Simulation summary

At the r²SCAN+U shifted to the HSE06 gap level, NaSrCrF6 (space group P21/c) shows an energy at which direct absorption first reaches 1 per micrometre of 6.11 eV, a computed offset of the absorption onset above the band gap of 0.18 eV, an energy at which direct absorption first reaches 10 per micrometre of 8.63 eV, an absorption coefficient at 589 nm from direct transitions of 0.00 per μm and an ideal solar cell efficiency for a 0.5 μm thick absorber with direct absorption only of 0.0 %.

According to r²SCAN+rVV10 shifted to the HSE06 gap, ZnCdCl4 (space group C2/m) has an energy at which direct absorption first reaches 1 per micrometre of 5.50 eV, a computed offset of the absorption onset above the band gap of 0.25 eV, an energy at which direct absorption first reaches 10 per micrometre of 6.16 eV, an absorption coefficient at 589 nm from direct transitions of 0.00 per μm and an ideal solar cell efficiency for a 0.5 μm thick absorber with direct absorption only of 0.0 %.

At the r²SCAN+rVV10 shifted to the HSE06 gap level, KNBr (space group C2/m) shows an energy at which direct absorption first reaches 1 per micrometre of 5.48 eV, a computed offset of the absorption onset above the band gap of 0.12 eV, an energy at which direct absorption first reaches 10 per micrometre of 5.62 eV, an absorption coefficient at 589 nm from direct transitions of 0.00 per μm and an ideal solar cell efficiency for a 0.5 μm thick absorber with direct absorption only of 0.0 %.

At the r²SCAN+rVV10 shifted to the HSE06 gap level, BiPm3Cs4S8 (space group R-3m) (remark: 4f levels left out) shows an energy at which direct absorption first reaches 1 per micrometre of 3.38 eV, a computed offset of the absorption onset above the band gap of 0.49 eV, an energy at which direct absorption first reaches 10 per micrometre of 3.81 eV, an absorption coefficient at 589 nm from direct transitions of 0.00 per μm and an ideal solar cell efficiency for a 0.5 μm thick absorber with direct absorption only of 1.7 %.